Simulation summary

| formula | space group | system | method | remark | result | expt. |
|---|---|---|---|---|---|---|
| zinc monoxide | - | under +1.5% shear between [11-20] and [1-100] | GGA-PBEsol | - | computed band-gap energy 0.7 eV | unstrained ZnO (wurtzite, P63mc): band gap = 3.2 eV |
| CdPb<sub>3</sub>SSe<sub>3</sub> | P4mm | - | vdW-DF2 | - | lowest ω<sub>opt</sub>(Γ) (< 0 if imaginary) -46.35 cm-1 | - |
| Al<sub>2</sub>AgZr | P4/mmm | - | r²SCAN | - | volume-normalized absorption cross section of a small nanosphere in water (400–700 nm) 14 μm²/μm³; volume-normalized absorption cross section of a small nanosphere in water (700–1350 nm) 7.7 μm²/μm³ | - |
| GaHfScGe<sub>3</sub> | Amm2 | - | r²SCAN | - | shear modulus 71.2 GPa; Young's modulus of elasticity 173 GPa; Poisson's ratio 0.21; calculated density 7.89 g/cm³; bulk modulus under hydrostatic loading 98.3 GPa; universal anisotropy index A^U 0.40 | - |
| Ca<sub>2</sub>Ba<sub>2</sub>P<sub>2</sub>O | I4/mmm | - | r2SCAN+rVV10 | - | average Ba Bader charge 1.32 e; average Ca Bader charge 1.43 e; average P Bader charge -2.00 e; average O Bader charge -1.51 e | - |
| Fe2CoGe | F-43m | +2% biaxial strain in the (110) plane, other dimensions held | r²SCAN | - | computed band-gap energy 0.0 eV | - |
| RuRhCaO<sub>6</sub> | P-31c | - | r2SCAN + SOC | - | Rh orbital moment for magnetization along the c axis 0.042 Bohr magnetons; Ru orbital moment for magnetization along the c axis -0.035 Bohr magnetons; O orbital moment for magnetization along the c axis -0.002 Bohr magnetons; Rh orbital moment for magnetization along [1 −1 0] 0.090 Bohr magnetons; Ru orbital moment for magnetization along [1 −1 0] -0.034 Bohr magnetons; O orbital moment for magnetization along [1 −1 0] -0.004 Bohr magnetons | - |
| Ga<sub>6</sub>Cr<sub>2</sub>Zr<sub>3</sub>(011) surface | Pmmn | a half-occupied layer of Cr termination above Ga | r²SCAN | - | mean in-plane tensile surface stress 1.8 N/m | - |
| Al<sub>3</sub>Pt<sub>12</sub>W | P4/mmm | - | r²SCAN | - | EFG V<sub>zz</sub> (W) 4.91 ×10²¹ V/m²; η<sub>Q</sub>(W) 0.00 | - |
| CuBiAgF<sub>6</sub> | C2/c | - | r²SCAN | - | electron effective mass along a 6.7 m0 | - |
| ditantalum pentoxide | Cmcm | 300 K | r²SCAN | - | third-order force as a percentage of the second-order force for classical thermal displacements 14; percent 4-phonon contribution to τ⁻¹ of heat-carrying phonons 15; wave-like tunneling share of κ<sub>L</sub> in percent 4 | - |
| WMoCr2 | P4/mmm | - | r²SCAN | metallic, and in good metals electrons carry most of the heat | Pugh's ductility index (B/G) 1.99; speed of sound (longitudinal) 6.13 km s⁻¹; shear wave velocity 3.36 km s⁻¹; Debye-averaged speed of sound 3.75 km s⁻¹; Debye temperature 468 K; minimum lattice thermal conductivity κ<sub>min</sub> 1.3 W m-1 K-1 | - |